{"formula": "YAgTe2", "sg": "P-421m", "case": "Mg on Y's site", "xc": "HSE06 hybrid DFT", "(0/-) level relative to the valence band maximum [eV]": 0.02, "(0/-) level's depth below the conduction band minimum [eV]": 1.43}
{"formula": "SrSb2F12", "sg": "P-1", "case": "silicon substitutional on antimony (Si_Sb)", "xc": "r2SCAN+rVV10 with HSE06 band edges", "remark": "further charges may be stable", "(0/-) level relative to the valence band maximum [eV]": 4.11, "(0/-) level's depth below the conduction band minimum [eV]": 3.13}
{"formula": "Ag2ZnIn2S5", "sg": "Cm", "case": "Al on Zn's site", "xc": "HSE06 hybrid DFT", "(+/0) level relative to the valence band maximum [eV]": 1.22, "(+/0) level's depth below the conduction band minimum [eV]": 0.02}
{"formula": "TiZrPb2O6", "sg": "R3m", "case": "lanthanum substitutional on lead (La_Pb), site 3a at 0 0 0.5", "xc": "DD-RSH-CAM", "remark": "further charges may be stable", "(+/0) level relative to the valence band maximum [eV]": 3.12, "(+/0) level's depth below the conduction band minimum [eV]": 1.24}
{"formula": "ZnMg3Se4", "sg": "P-43m", "case": "zinc-on-selenium antisite (Zn_Se)", "xc": "HSE06 hybrid DFT", "(0/-) level relative to the valence band maximum [eV]": 3.25, "(0/-) level's depth below the conduction band minimum [eV]": 0.00}
{"formula": "CdMgSi2As4", "sg": "I-4", "case": "samarium substitutional on cadmium (Sm_Cd)", "xc": "r2SCAN with HSE06 band edges", "remark": "4f levels left out", "(+/0) level relative to the valence band maximum [eV]": 1.65, "(+/0) level's depth below the conduction band minimum [eV]": 0.24, "(0/-) level relative to the valence band maximum [eV]": 1.83, "(0/-) level's depth below the conduction band minimum [eV]": 0.05}
{"formula": "beta-Mg2SiO4", "case": "missing oxygen atom (V_O), site 4e at 0 0.25 0.78", "xc": "HSE06 hybrid DFT", "remark": "further charges may be stable", "(2+/+) level relative to the valence band maximum [eV]": 2.74, "(2+/+) level's depth below the conduction band minimum [eV]": 3.89, "(+/0) level relative to the valence band maximum [eV]": 4.13, "(+/0) level's depth below the conduction band minimum [eV]": 2.50}
{"formula": "Sc3YO6", "sg": "P2_1/m", "case": "interstitial hydrogen atom (H_i)", "xc": "DD-RSH-CAM", "(+/-) level relative to the valence band maximum [eV]": 4.40, "(+/-) level's depth below the conduction band minimum [eV]": 1.02}
{"formula": "MgGeTeO6", "sg": "P-31c", "case": "Mg on Ge's site", "xc": "HSE06 hybrid DFT", "(-/2-) level relative to the valence band maximum [eV]": 1.84, "(-/2-) level's depth below the conduction band minimum [eV]": 2.88}
{"formula": "Al6NaRb2F21", "sg": "C2", "case": "oxygen substitutional on fluorine (O_F), site 4c at 0.03 0.65 0.29", "xc": "HSE06 hybrid DFT", "remark": "By its imaginary polar vibration the perfect crystal would distort at 0 K, and these numbers are for the undistorted form", "(+/0) level relative to the valence band maximum [eV]": 1.54, "(+/0) level's depth below the conduction band minimum [eV]": 8.02, "(0/-) level relative to the valence band maximum [eV]": 4.31, "(0/-) level's depth below the conduction band minimum [eV]": 5.26}
{"formula": "Ca4GeP4", "sg": "P4_2/nmc", "case": "phosphorus-on-germanium antisite (P_Ge)", "xc": "r2SCAN with HSE06 band edges", "remark": "further charges may be stable", "(+/0) level relative to the valence band maximum [eV]": 0.78, "(+/0) level's depth below the conduction band minimum [eV]": 0.03}
{"formula": "V3IrO9", "sg": "C2/c", "case": "fluorine substitutional on oxygen (F_O), site 8f at 0.1 0.39 0.91", "xc": "r2SCAN with HSE06 band edges", "remark": "further charges may be stable", "(+/0) level relative to the valence band maximum [eV]": 0.74, "(+/0) level's depth below the conduction band minimum [eV]": 0.92}
{"formula": "RbTmP4O12", "sg": "P21/c", "case": "Cl on O's site, site 4e at 0.16 0.71 0.1", "xc": "r2SCAN with HSE06 band edges", "remark": "4f levels left out", "(+/-) level relative to the valence band maximum [eV]": 4.32, "(+/-) level's depth below the conduction band minimum [eV]": 3.26}
{"formula": "GaAgTeSe", "sg": "Cc", "case": "nickel substitutional on gallium (Ni_Ga)", "xc": "HSE06 hybrid DFT", "(0/-) level relative to the valence band maximum [eV]": 0.10, "(0/-) level's depth below the conduction band minimum [eV]": 1.20}
{"formula": "wolframite InTaO4", "sg": "P2/c", "case": "Ta on In's site", "xc": "r2SCAN with HSE06 band edges", "(2+/+) level relative to the valence band maximum [eV]": 4.41, "(2+/+) level's depth below the conduction band minimum [eV]": 0.89, "(+/0) level relative to the valence band maximum [eV]": 4.81, "(+/0) level's depth below the conduction band minimum [eV]": 0.49}
{"formula": "SrSn(PO4)2", "sg": "C2/c", "case": "N on O's site, site 8f at 0.16 0.46 0.4", "xc": "HSE06 hybrid DFT", "(+/0) level relative to the valence band maximum [eV]": 0.57, "(+/0) level's depth below the conduction band minimum [eV]": 5.26, "(0/-) level relative to the valence band maximum [eV]": 2.65, "(0/-) level's depth below the conduction band minimum [eV]": 3.17}